Simulation summary

NiFe5Si2 in No. 115
functional: SevenNet-l3i5 (machine-learned potential)
volume of the conventional unit cell (8 atoms): 87.67 Å³
volume per atom: 10.96 Å³

Ba5Mg6 in P-6m2
functional: r2SCAN meta-GGA
unit cell volume: 445.5 Å³
number of atoms in the cell: 11

AlCu2Li in No. 225
functional: r2SCAN meta-GGA
unit cell volume (16 atoms): 198.4 Å³

Co2Pr2Si2I in No. 139
functional: r2SCAN meta-GGA
conventional cell volume: 310.4 Å³
number of atoms in the cell: 14